| compound | space group | theory | bulk modulus B [GPa] |
|---|---|---|---|
| ScNiGa | P-62m | r²SCAN | 121 |
| AgNi2Sn | Fm-3m | LDA | 176 |